r2SCAN+rVV10 with HSE06 band edges predicts that a trigonal SnS₂(0001)/hexagonal MoSe₂(0001) heterostructure, coincidence cell 2 has a valence band offset E_v(SnS₂) − E_v(MoSe₂) of -1.73 eV and a conduction band offset E_c(SnS₂) − E_c(MoSe₂) of -0.852 eV. harmonic phonons in HSE06 (as a correction to r2SCAN's) gives Cu2ZnSiTe2Se2 (space group C2) a HSE06-calculated single-axis √⟨u²⟩ of Te at T = 298 K of 0.1011 Å and a centroid of the Te partial vibrational density of states (VDOS) in HSE06 of 120 cm-1. r²SCAN predicts that Y₃GeN₂ (space group P6₃/mmc) (remark: metallic, and in good metals electrons carry most of the heat) has a Pugh's ratio B/G of 1.52, a longitudinal elastic wave velocity (v_l) of 6.38 km/s, a transverse sound velocity of 3.78 km/s, a mean sound speed of 4.19 km/s, a Debye temp. of 479 K and a glass limit of κ_lat of 1.1 W/mK. r2SCAN+U predicts that MgNiF₅ (space group P2₁/c) has a distance to the convex hull of 44 meV per atom and a crystallographic density D_x of 3.76 g/cm^3. r2SCANh predicts that RbGaH₃ (space group P2₁/c) has a formation energy of -0.3 eV atom⁻¹. r2SCAN+U predicts that Ti₅O₉ (space group P1̄) has an elastic tensor component C11 of 286 GPa, an elastic tensor component C12 of 123 GPa, an elastic tensor component C13 of 141 GPa, an elastic tensor component C22 of 333 GPa, an elastic tensor component C23 of 116 GPa and an elastic tensor component C33 of 316 GPa. r2SCAN+rVV10 predicts that the (001) facet of Nb₂O₂BrF₅ (space group P1̄) has a surface formation energy of 0.1 J/m2. r²SCAN predicts that Zr₅BiAs₂ (space group I4/mcm) has a V_zz(Bi) of 14.6 ×10²¹ V/m², an EFG asymmetry parameter η at the Bi site of 0.00, a magnitude of C_Q(Bi) of 149 MHz, a max. NQR freq. (Bi) of 24.8 MHz, a V_zz(As) of 5.01 ×10²¹ V/m² and an EFG asymmetry parameter η at the As site of 0.48. r²SCAN gives La₃Ir₄Ga₂ (space group C2/m) an Im ε_inter at ħω = 0.5 eV of 66, an Im ε_inter at ħω = 0.75 eV of 37, an Im ε_inter at ħω = 1 eV of 32, an Im ε_inter at ħω = 1.25 eV of 29, an Im ε_inter at ħω = 1.5 eV of 25 and an Im ε_inter at ħω = 2 eV of 20. Boltzmann equation in r2SCAN, with Y's mass set to 138.9 predicts that alpha-Y₂TiO₅ (temperature: 300, mass of: Y, mass: 138.9) has an off-diagonal share of the phonon thermal conductivity at 300 K from r2SCAN Boltzmann transport with one atomic species assigned a different mass of 7.18 %, a Γ_4ph/Γ_total of heat-carrying phonons at 300 K (r2SCAN, BTE, mass of one element changed) of 2.9 %, a mean free path above which phonons carry half of the heat at 300 K (Boltzmann transport equation, r²SCAN, altered mass for one element) of 71.9 nm, an a-axis lattice thermal conductivity κ_lat at 300 K with mass substitution on one element (r2SCAN, phonon BTE) of 5.74 W/mK, a b-axis lattice thermal conductivity at 300 K (BTE, r2SCAN) with the atomic mass of one element changed of 9.95 W/mK and a c-axis lattice thermal conductivity at 300 K from the Boltzmann transport equation in r2SCAN with the atomic mass of one element altered of 6.39 W/mK. r²SCAN predicts that LiBaYS₃ (space group Cmcm) has a K_0 of 52 GPa. r²SCAN gives Ca₃Mg (space group P6₃/mmc) a C_abs/V of a small sphere in water (400–700 nm) of 63 μm²/μm³ and a C_abs/V of a small sphere in water (700–1350 nm) of 4.1 μm²/μm³.